DFT results

B2 NiGa by PET-OMat-S (machine-learned potential) -> cell volume V (Z = 1) 24.71 Å³, volume per atom 12.35 Å³
ZrHfSi (I4/mmm) by TM -> unit cell volume (12 atoms) 226.5 Å³
β-cristobalite SiO₂ (I4̄2d, tetragonal) by DFT (PBEsol) -> unit cell volume 184.0 Å³, number of formula units Z 4
tetragonal Sn₂Cd₂Se₃Te (P4/mmm, tetragonal) by DFT (r2SCAN) -> unit cell volume 210.8 Å³, number of formula units Z 1
orthorhombic ZnGeN₂ (Pna2₁, orthorhombic) by DFT (PBEsol) -> unit cell volume 181.0 Å³, number of formula units Z 4
Ce2NiSi3 (P-6m2) by DFT (PBEsol) -> volume of the unit cell (6 atoms) 110.9 Å³
Ag4CuI4Br (I-4) by DFT (r2SCAN) -> conventional cell volume (Z = 2) 654.0 Å³
sulvanite Cu₃NbS₄ by hybrid DFT (HSE06) -> cell volume (Z = 1) 172.4 Å³, volume per atom 21.55 Å³
monoclinic Cd₂HgZnTe₄ (Cm, monoclinic) by Stillinger-Weber (force field) -> unit-cell volume 518.7 Å³, number of formula units Z 2
galena (PbS) by PET-MAD-S 1.6 (machine-learned potential) -> unit cell volume (Z = 4) 214.2 Å³, volume per atom 26.77 Å³
orthorhombic MgTaCoB₆ (Pmma, orthorhombic) by DFT (r2SCAN) -> unit cell volume (Z = 2) 158.6 Å³
tetragonal Mg₅Cd₃S₈ (P4̄2m, tetragonal) by DFT (PBEsol) -> cell volume 373.3 Å³, number of formula units Z 1, volume per atom 23.33 Å³
tetragonal SnPb₂CGe₂ (I4̄m2, tetragonal) by LAK -> unit cell volume (12 atoms) 339.0 Å³, volume per atom 28.25 Å³
cubic Rb₂KCrF₆ by DFT (PBEsol) -> cell volume 677.1 Å³, number of formula units Z 4
cubic TiAg (Fd3̄m, cubic) by DFT (r2SCAN) -> volume of the conventional unit cell (32 atoms) 568.7 Å³
trigonal AlAgSeS (P3m1, trigonal) by SevenNet-0 (machine-learned potential) -> conventional cell volume (Z = 3) 243.3 Å³